DFT results

Compound & Space group & Case & Method & Remark & Result \\
\hline
PtGeSe & Pca2$_1$ & electrons as charge carriers & r2SCAN with spin–orbit coupling & The undoped crystal's own electrons and holes change the coefficient by 10 μV/K or more up to 10¹⁸ per cm³ at 600 K and up to 10¹⁹ at 900 K, and the second set's often at heavier doping and lower temperature too. Those values hang on the gap, and on giving electrons and holes the same relaxation time. r2SCAN usually makes a gap too narrow. HSE06 gives these bands a gap of 0.86 eV & highest power factor normalised by the relaxation time at 300 K with a Seebeck coefficient of magnitude no less than 100 microvolts per K 6.6 ×10¹⁰ W/(m K² s); highest power factor normalised by the relaxation time at 600 K with a Seebeck coefficient of magnitude no less than 100 microvolts per K 22 ×10¹⁰ W/(m K² s); highest power factor normalised by the relaxation time at 900 K with a Seebeck coefficient of magnitude no less than 100 microvolts per K 48 ×10¹⁰ W/(m K² s) \\
Hf(0001) on HfO2(101) (tetragonal zirconia structure) & - & - & r2SCAN+rVV10 & this method failed a lab check: a work of adhesion's change between two substrates & work of separation 2.28 J m⁻²; work of adhesion (capped at twice the metal surface energy) 2.28 J m⁻²; equilibrium wetting angle θ$_{eq}$ 87 deg \\
CuBSeS & Cc & temperature: 600 K & r2SCAN & - & frequency at 50% cumulative lattice thermal conductivity 47 cm-1; frequency at 90% cumulative lattice thermal conductivity 110 cm-1 \\
Tl3Cu2MgF9 & Pmm2 & - & r2SCAN+U & - & net magnetic moment μ 0.00 μB per atom \\